- MnFe5Al4 in P4/mmm, no. 123: PET-OMat-S (machine-learned potential) cell volume (Z = 1) 116.4 Å³, volume per atom 11.64 Å³
- Y5In3 in P6_3/mcm, no. 193: r2SCAN+rVV10 cell volume 464.8 Å³, number of formula units Z 2
- Lu2MoO6 in P321: r2SCAN+U cell volume 344.5 Å³, number of formula units Z 3
- V4N in Pm-3m, no. 221: SevenNet-0 (machine-learned potential) cell volume 58.47 Å³, number of formula units Z 1
- Mg4Zn3O7 in R3m, no. 160: rigid-ion Morse (force field) cell volume (hexagonal axes, 42 atoms) 391.5 Å³
- W7Ru in P-4m2, no. 115: PBE cell volume 128.2 Å³, number of formula units Z 1
- Sn2GeSi5C4 in Pm: r2SCAN cell volume 180.2 Å³, number of atoms in the cell 12
- EuMoO4Cl in P-1, no. 2: r2SCAN cell volume (Z = 2) 255.4 Å³
- BC8 germanium: Tersoff (force field) cell volume 335.6 Å³, number of atoms in the cell 16, volume per atom 20.98 Å³
- body-centered tetragonal indium: MACE-MPA-0 (machine-learned potential) (remark: doubtful) cell volume 54.42 Å³, number of atoms in the cell 2
- PbCdSeTe in R3m, no. 160: LDA cell volume (hexagonal axes) 318.4 Å³, number of formula units Z 3
- Ti3SiO8 in C2/m, no. 12: PET-OMAD-S (machine-learned potential) cell volume (Z = 2) 232.0 Å³